Computed values

* Mg₄SnGeSi₂O₁₂ (P1, triclinic), -1% biaxial strain in the (100) plane: LDA mean electron effective mass 0.46 m_e
* TiSi₃C₄ (P4̄m2, tetragonal): LDA (remark: doubtful) mean electron effective mass 0.38 m_e
* orthorhombic BaI₂ (Pnma, orthorhombic): LDA mean electron effective mass 0.52 m_e
* Sr2BN2Br (R-3m), -1% biaxial strain in the (0001) plane: PBEsol mean electron effective mass 0.37 m_e
* NaNCO (R3m, rhombohedral), at 2.5 GPa: PW91 mean electron effective mass 0.64 m_e
* CaSnSb₂Br₄ (P2₁/m, monoclinic): r2SCAN+rVV10 mean electron effective mass 0.42 m_e
* TiSnS4 (I-4): AM05 mean electron effective mass 0.64 m_e
* MgZnO₂ (P4/mmm, tetragonal): PBE mean electron effective mass 0.24 m_e
* MgCd₂Se₃ (I4̄m2, tetragonal): PBE+D3(BJ) mean electron effective mass 0.11 m_e
* zincblende SiC, +2% biaxial strain in the (110) plane: PBE mean electron effective mass 0.30 m_e; vs experiment: unstrained SiC (zincblende, F-43m): electron mass 0.31 m_e
* akimotoite (MgSiO₃), at 3 GPa: GLLB-SC mean electron effective mass 0.45 m_e
* wurtzite BP (P63mc): PBE+D3 mean electron effective mass 0.35 m_e; vs experiment: BP (zincblende, F-43m): electron mass 0.67 m_e (300 K)
* K₄Li₄TeS₃ (I4mm, tetragonal): PBEsol mean electron effective mass 0.31 m_e
* Ba3Pb5S8 (P1): r2SCAN+rVV10 mean electron effective mass 0.43 m_e
* Hg₃(BO₃)₂ (R3̄c, rhombohedral): r2SCAN+rVV10 mean electron effective mass 1.26 m_e
* CsZnScSe₃ (Cmcm, orthorhombic): r2SCAN mean electron effective mass 1.10 m_e
* α-Li₃Sb: PBE mean electron effective mass 0.28 m_e
* MgCd3Te4 (P-43m): PBEsol mean electron effective mass 0.09 m_e
* antifluorite Li₂S (Fm3̄m, cubic), -1.2% biaxial strain in the (111) plane: AM05 mean electron effective mass 0.40 m_e
* rhombohedral LaOF (R3̄m, rhombohedral): PBEsol (remark: doubtful) mean electron effective mass 1.58 m_e
* LiMnP (P4/nmm): r2SCAN mean electron effective mass 0.84 m_e
* NaInO2 (R-3m): PBE+D3(BJ) mean electron effective mass 0.28 m_e
* rutile SnO2 (P42/mnm): SCAN mean electron effective mass 0.21 m_e; vs experiment: electron mass 0.3 m_e (density-of-states)
* half-Heusler TiNiSn, at 7.5 GPa: PBE mean electron effective mass 0.74 m_e; vs experiment: TiNiSn (half-Heusler, F-43m): electron mass 1.9 m_e (polycrystal, 1.3e+19 carriers per cm³, 298 K, density-of-states, derived from Seebeck coefficient and carrier density, minor Ti6Sn5 and Sn phases, Seebeck and Hall)